{"compound": "Mg3ZnS4", "space_group": "P-43m", "system": "Al on Zn's site", "method": "r2SCAN with HSE06 band edges", "transition level ε(0/+) measured from the VBM [eV]": 4.02, "donor ionization energy (0/+) [eV]": 0.08, "acceptor ionization energy (-/0) [eV]": 4.10, "transition level ε(-/0) measured down from the CBM [eV]": 0.00}
{"compound": "ZnGeAsP", "space_group": "Cc", "system": "interstitial H", "method": "r2SCAN with HSE06 band edges", "transition level ε(-/+) measured from the VBM [eV]": 0.95, "transition level ε(-/+) measured down from the CBM [eV]": 0.66}
{"compound": "MgHg3Se4", "space_group": "P-43m", "system": "interstitial Hg", "method": "r2SCAN+rVV10 with HSE06 band edges", "remark": "further charges may be stable", "transition level ε(+/2+) measured from the VBM [eV]": 0.75, "transition level ε(+/2+) measured down from the CBM [eV]": 0.01, "transition level ε(0/+) measured from the VBM [eV]": 0.76, "donor ionization energy (0/+) [eV]": 0.00}
{"compound": "GaP (gallium monophosphide)", "system": "(N_P–N_P) defect complex", "method": "r2SCAN", "remark": "at or just beyond a band edge in HSE06", "transition level ε(2-/-) measured from the VBM [eV]": 1.96}
{"compound": "C14H14N12O6Zn", "space_group": "P-1", "system": "point defect S_O, crystallographic site 2i, (x, y, z) = (0.06, 0.77, 0.06)", "method": "HSE06", "transition level ε(0/+) measured from the VBM [eV]": 0.35, "donor ionization energy (0/+) [eV]": 3.79}
{"compound": "K3VO3S", "space_group": "P21/m", "system": "point defect Sm_K, crystallographic site 2e, x/a = 0.72, y/b = 0.25, z/c = 0.22", "method": "r2SCAN with HSE06 band edges", "remark": "further charges may be stable; 4f levels left out", "transition level ε(+/2+) measured from the VBM [eV]": 2.62, "transition level ε(+/2+) measured down from the CBM [eV]": 1.72, "transition level ε(0/+) measured from the VBM [eV]": 3.15, "donor ionization energy (0/+) [eV]": 1.19}
{"compound": "V2O3(SeO4)2", "space_group": "C2/c", "system": "point defect Si_V", "method": "r2SCAN with HSE06 band edges", "transition level ε(2+/3+) measured from the VBM [eV]": 0.48, "transition level ε(2+/3+) measured down from the CBM [eV]": 3.25, "acceptor ionization energy (-/0) [eV]": 3.06, "transition level ε(-/0) measured down from the CBM [eV]": 0.68}
{"compound": "monoclinic HfO2", "space_group": "P21/c", "system": "F on O's site next to Lu on Hf's site", "method": "r2SCAN", "acceptor ionization energy (-/0) [eV]": 4.80}
{"compound": "Sr2DyNbO6", "space_group": "P21/c", "system": "Dy on Sr's site", "method": "HSE06", "remark": "further charges may be stable; 4f levels left out", "transition level ε(0/+) measured from the VBM [eV]": 4.44, "donor ionization energy (0/+) [eV]": 0.43}
{"compound": "2H-moly disulfide", "space_group": "P63/mmc", "system": "point defect Ga_Mo", "method": "HSE06", "remark": "further charges may be stable", "acceptor ionization energy (-/0) [eV]": 0.34, "transition level ε(-/0) measured down from the CBM [eV]": 1.11}
{"compound": "ordered In0.5Al0.5Sb", "space_group": "R3m", "system": "point defect Sb_In", "method": "r2SCAN+rVV10 with HSE06 band edges", "transition level ε(+/2+) measured from the VBM [eV]": 0.29, "transition level ε(+/2+) measured down from the CBM [eV]": 0.87, "transition level ε(0/+) measured from the VBM [eV]": 0.72, "donor ionization energy (0/+) [eV]": 0.44}
{"compound": "BaGeTeO6", "space_group": "P-6c2", "system": "point defect Al_Ge", "method": "DD-RSH-CAM", "remark": "further charges may be stable", "acceptor ionization energy (-/0) [eV]": 2.71, "transition level ε(-/0) measured down from the CBM [eV]": 4.26}
{"compound": "Ag3AsS4 (silver tetrathioarsenate)", "space_group": "Pmn21", "system": "point defect Ag_i", "method": "r2SCAN with HSE06 band edges", "remark": "further charges may be stable", "transition level ε(-/+) measured from the VBM [eV]": 1.21, "transition level ε(-/+) measured down from the CBM [eV]": 0.35}
{"compound": "Cu6Hg3As4S12", "space_group": "R3", "system": "point defect Vac_As, crystallographic site 9b, atomic coordinates (0.17, 0.12, 0.99)", "method": "r2SCAN with HSE06 band edges", "transition level ε(-/+) measured from the VBM [eV]": 0.15, "transition level ε(-/+) measured down from the CBM [eV]": 1.10}
{"compound": "Bi3InSn2Se8", "space_group": "C2/m", "system": "Sn vacancy", "method": "DD-RSH-CAM", "remark": "further charges may be stable", "transition level ε(2-/2+) measured from the VBM [eV]": 0.28, "transition level ε(2-/2+) measured down from the CBM [eV]": 0.31}
{"compound": "LaZnSbO", "space_group": "P4/nmm", "system": "point defect La_Zn", "method": "r2SCAN with HSE06 band edges", "transition level ε(0/+) measured from the VBM [eV]": 0.58, "donor ionization energy (0/+) [eV]": 0.00}
{"compound": "ordered Ga0.875Al0.125As", "space_group": "F-43m", "system": "point defect As_Al", "method": "r2SCAN with HSE06 band edges", "remark": "further charges may be stable", "transition level ε(+/2+) measured from the VBM [eV]": 0.37, "transition level ε(+/2+) measured down from the CBM [eV]": 1.09, "transition level ε(0/+) measured from the VBM [eV]": 0.83, "donor ionization energy (0/+) [eV]": 0.63}
{"compound": "Ca2SnO4 (dicalcium stannate)", "space_group": "Pbam", "system": "point defect Li_Ca", "method": "r2SCAN with HSE06 band edges", "acceptor ionization energy (-/0) [eV]": 1.25, "transition level ε(-/0) measured down from the CBM [eV]": 3.25}
{"compound": "Ag2SO3", "space_group": "P21/c", "system": "Cl on O's site, site 4e at 0.31 0.69 0.47", "method": "r2SCAN with HSE06 band edges", "remark": "further charges may be stable", "transition level ε(0/+) measured from the VBM [eV]": 1.51, "donor ionization energy (0/+) [eV]": 2.00, "acceptor ionization energy (-/0) [eV]": 2.24, "transition level ε(-/0) measured down from the CBM [eV]": 1.27}
{"compound": "SrSiN2", "space_group": "P21/c", "system": "interstitial H", "method": "HSE06", "transition level ε(-/+) measured from the VBM [eV]": 2.35, "transition level ε(-/+) measured down from the CBM [eV]": 1.72}
{"compound": "BaMg2Sb2", "space_group": "P-3m1", "system": "point defect Ni_Mg", "method": "r2SCAN+rVV10 with HSE06 band edges", "transition level ε(0/+) measured from the VBM [eV]": 0.05, "donor ionization energy (0/+) [eV]": 1.31, "acceptor ionization energy (-/0) [eV]": 0.81, "transition level ε(-/0) measured down from the CBM [eV]": 0.55}
{"compound": "CuGa2AsSe2", "space_group": "I-4m2", "system": "C on As's site", "method": "r2SCAN with HSE06 band edges", "acceptor ionization energy (-/0) [eV]": 0.05, "transition level ε(-/0) measured down from the CBM [eV]": 0.83}
{"compound": "ordered ZnTe0.5S0.5", "space_group": "Cm", "system": "point defect Te_Zn, site at 0.23 0 0.75, multiplicity 2, Wyckoff letter a", "method": "r2SCAN with HSE06 band edges", "transition level ε(2-/-) measured from the VBM [eV]": 1.68, "transition level ε(2-/-) measured down from the CBM [eV]": 0.42}
{"compound": "WMoTe2Se2", "space_group": "P-6m2", "system": "N on Te's site", "method": "HSE06", "acceptor ionization energy (-/0) [eV]": 0.78, "transition level ε(-/0) measured down from the CBM [eV]": 0.28}
{"compound": "Te–O glass (33.3 at.% Te and 66.7 at.% O)", "system": "point defect Si_Te, site average", "method": "HSE06", "remark": "this method failed its lab check; a learned potential made the glass; the carrier often lies away from the defect", "transition level ε(2-/0) measured from the VBM [eV]": 2.53, "transition level ε(2-/0) measured down from the CBM [eV]": 1.39}
{"compound": "ZrO2", "space_group": "P42/nmc", "system": "interstitial Mg", "method": "r2SCAN with HSE06 band edges", "remark": "further charges may be stable", "transition level ε(+/2+) measured from the VBM [eV]": 5.02, "transition level ε(+/2+) measured down from the CBM [eV]": 0.69}
{"compound": "Na2Li(NH2)3", "space_group": "P42/m", "system": "point defect Vac_Li", "method": "HSE06", "remark": "further charges may be stable", "acceptor ionization energy (-/0) [eV]": 0.73, "transition level ε(-/0) measured down from the CBM [eV]": 3.26}
{"compound": "La–Hf–O glass (18.2 at.% La, 18.2 at.% Hf and 63.6 at.% O)", "system": "point defect C_O, site average", "method": "HSE06", "remark": "this method failed its lab check; a learned potential made the glass", "transition level ε(2-/+) measured from the VBM [eV]": 3.46, "transition level ε(2-/+) measured down from the CBM [eV]": 1.87}
{"compound": "Mg3V2O8 (magnesium orthovanadate)", "space_group": "R-3m", "system": "point defect O_i", "method": "r2SCAN with HSE06 band edges", "acceptor ionization energy (-/0) [eV]": 3.58, "transition level ε(2-/-) measured from the VBM [eV]": 3.86, "transition level ε(2-/-) measured down from the CBM [eV]": 1.11}
{"compound": "orthorhombic LaYO3", "space_group": "Pnma", "system": "Zr on Y's site", "method": "r2SCAN with HSE06 band edges", "remark": "further charges may be stable", "transition level ε(0/+) measured from the VBM [eV]": 5.26, "donor ionization energy (0/+) [eV]": 1.05, "transition level ε(2-/0) measured from the VBM [eV]": 5.43, "transition level ε(2-/0) measured down from the CBM [eV]": 0.88, "transition level ε(3-/2-) measured from the VBM [eV]": 5.56, "transition level ε(3-/2-) measured down from the CBM [eV]": 0.75}
{"compound": "Pb3GeO5", "space_group": "P21", "system": "point defect O_i", "method": "r2SCAN with HSE06 band edges", "remark": "further charges may be stable", "transition level ε(+/2+) measured from the VBM [eV]": 0.72, "transition level ε(+/2+) measured down from the CBM [eV]": 2.58, "transition level ε(0/+) measured from the VBM [eV]": 0.73, "donor ionization energy (0/+) [eV]": 2.57, "transition level ε(2-/0) measured from the VBM [eV]": 1.45, "transition level ε(2-/0) measured down from the CBM [eV]": 1.86}
{"compound": "stibioclaudetite (SbAsO3)", "space_group": "P21/c", "system": "point defect N_O, crystallographic site 4e, x/a = 0.35, y/b = 0.64, z/c = 0.45", "method": "HSE06", "transition level ε(2+/3+) measured from the VBM [eV]": 0.52, "transition level ε(2+/3+) measured down from the CBM [eV]": 3.98, "transition level ε(+/2+) measured from the VBM [eV]": 0.61, "transition level ε(+/2+) measured down from the CBM [eV]": 3.89, "transition level ε(0/+) measured from the VBM [eV]": 0.67, "donor ionization energy (0/+) [eV]": 3.83}